DFT results

CuAl2O4 [I41/amd] / r²SCAN / lattice vibrational free energy at 50 K: 81 meV per atom / lattice vibrational free energy at 100 K: 80 meV per atom / lattice vibrational free energy at 200 K: 74 meV per atom / lattice vibrational free energy at 298 K: 63 meV per atom / lattice vibrational free energy at 600 K: -6 meV per atom / lattice vibrational free energy at 1000 K: -150 meV per atom